DFT results

Q: What does r2SCAN+rVV10 give for monoclinic thallium gallium chloride TlGa2Cl8 in C2/m, #12?
A: The Tl-site μ_spin magnitude (incl. SOC) is 0.25 μB.

Task: estimate the r2SCAN result for Ag2CuAsO4 in P1.
Answer: Pugh's ratio B/G 3.75, speed of sound (longitudinal) 4.03 km s⁻¹, vt 1.79 km s⁻¹, average elastic wave velocity vm 2.02 km s⁻¹, ΘD 252 K and minimum lattice thermal conductivity 0.75 W/mK